{"formula": "BiSb2Sc3", "sg": "C2/c, #15", "xc": "r²SCAN+rVV10", "convex hull distance ΔE_hull [meV per atom]": 5, "cohesive energy [eV/atom]": 4.50, "N(EF) [per eV per atom]": 0.15, "unrenormalised electronic heat capacity coefficient [mJ/(mol K²)]": 2.10, "crystallographic density Dx [g/cc]": 6.33, "E_form (SOC) [eV/atom]": -1.033}
{"formula": "Pt3Ag7", "sg": "Amm2", "xc": "r2SCAN meta-GGA", "convex hull distance ΔE_hull [meV per atom]": 53, "cohesive energy [eV/atom]": 3.71, "N(EF) [per eV per atom]": 0.29, "unrenormalised electronic heat capacity coefficient [mJ/(mol K²)]": 6.8, "crystallographic density Dx [g/cc]": 13.45, "E_form (SOC) [eV/atom]": 0.016}
{"formula": "AsCaMnPRh", "sg": "Imm2, #44", "xc": "PBEsol+DMFT", "electronic heat capacity coefficient [mJ/(mol K²)]": 7.570}
{"formula": "MoZr2", "sg": "Fmmm, #69", "xc": "PBEsol+DMFT", "electronic heat capacity coefficient [mJ/(mol K²)]": 12.483}
{"formula": "Ge2SeTe", "sg": "R3m, #160", "xc": "r²SCAN+rVV10", "vib. entropy (50 K) [J/(mol K)]": 28.4, "vib. entropy (100 K) [J/(mol K)]": 71.2, "vib. entropy (200 K) [J/(mol K)]": 131.2, "vib. entropy (298 K) [J/(mol K)]": 169.2, "vib. entropy (600 K) [J/(mol K)]": 237.6, "vib. entropy (1000 K) [J/(mol K)]": 288.4}
{"formula": "Al6Mn6NbSi8", "sg": "I4/mmm, #139", "case": "double counting: fixed, bands: pbesol, kelvin: 600", "xc": "PBEsol+DMFT at 600 K with a fixed double counting", "DMFT magnetic-ion character of the band-edge states (lesser of the two edge values, 0 if there is no gap or a broad band defines it) [%]": 0.00, "electronic heat capacity coefficient by DMFT [mJ/(mol K²)]": 4}
{"formula": "GaPd3Sr2", "sg": "P63/mmc, #194", "xc": "r2SCAN meta-GGA", "convex hull distance ΔE_hull [meV per atom]": 54, "cohesive energy [eV/atom]": 3.78, "N(EF) [per eV per atom]": 0.52, "unrenormalised electronic heat capacity coefficient [mJ/(mol K²)]": 7.32, "crystallographic density Dx [g/cc]": 7.61}
{"formula": "CuNiPt2", "sg": "P-1", "xc": "PBEsol+DMFT", "electronic heat capacity coefficient [mJ/(mol K²)]": 20.720}